LaMnFeCrN4 (#144) by r2SCAN => total spin moment per formula unit 2.0 μB
EuIrPt (#74) by r2SCAN => total spin moment 6.6 μB per formula unit
TiVS3Se (#8) by HSE06 (remark: another spin order may be lower) => M_tot 1.11 μB per formula unit
Sc4Ir7Sn6 (#229) by PBE => magnetic moment 0.00 μB/formula unit
Y2Co2SnGeC (#8) by r2SCAN => magnetic moment per formula unit 0.00 μB
RuIrSb2Te2 (#14) by r2SCAN => magnetic moment per formula unit 0.00 μB
Th3Si4I2 (#164) by r2SCAN+rVV10 => net moment per formula unit 0.00 μB
3R-Fe2Ga2S5 by r2SCAN => magnetic moment 0.00 μB/formula unit
Ba12Mg2ZrAs8Te4 (P2) by r2SCAN+rVV10 => net magnetic moment 0.00 μB/formula unit
Hf9C6Sb2 (#12) by r2SCAN => net moment per formula unit 1.59 μB
KNaAgBi (#14) by r2SCAN+rVV10 => magnetic moment 0.00 μB per formula unit
YSiO (#129) by r2SCAN => M_tot 0.00 μB per formula unit
KNa2BN2 (#139) by r2SCANh => total spin moment 0.00 μB/formula unit
Fe3CoN (#221) by r2SCAN => magnetic moment 9.92 μB per formula unit
NaCeO2 (#141) by WC (remark: other calculations of this phase find no net moment) => magnetic moment per formula unit 0.99 μB
Cs4TlPb2BiF12 (P21/m) by HSE06 => magnetic moment 0.00 μB/formula unit
Mn3Co4Sn (#123) by r2SCAN => magnetic moment 13.36 μB/formula unit
AlPaBr8 (Pm) by r2SCAN => net magnetic moment 0.00 μB per formula unit
NaBa2CuO4 (I4/mmm) by r2SCAN => magnetic moment per formula unit 0.00 μB
LiAuAl2 (Fm-3m) by r2SCAN => magnetic moment per formula unit 0.00 μB
LuSnSbO6 (#149) by HSE06 => M_tot 0.00 μB per formula unit
RuPtCuAl (#216) by rVV10 (remark: doubtful; another spin order may be lower) => total magnetic moment 0.78 μB/formula unit
Cu3Mg2SbO6 (C2/m) by r2SCAN+rVV10 => net magnetic moment 0.00 μB per formula unit
MnFeAl (#129) by r2SCAN (remark: other calculations of this phase find no net moment) => total magnetization per formula unit 5.78 μ_B
indium zinc sulfide (ZnIn2S4) (#11) by r2SCAN+rVV10 => total spin moment 0.00 μB per formula unit
hafnium diarsenide (HfAs2) (#62) by r2SCAN => net moment per formula unit 0.00 μB
D8m Cr5Si3 by revPBE => net moment 0.00 μB/formula unit
Cu5RuO4 (#10) by r2SCAN => magnetic moment 0.05 μB/formula unit
UMn2Sn2 (#139) by MS0 (remark: not the ground state) => M_tot 9.2 μB per formula unit
Ca2BiH2 (#139) by r2SCAN => total spin moment 0.00 μB per formula unit
CdCl2-type cobalt dichloride by rVV10 (remark: other calculations of this phase find no net moment) => magnetic moment per formula unit 3.0 μB
VWCoIr (Pmmm) by r2SCAN => magnetic moment 0.00 μB/formula unit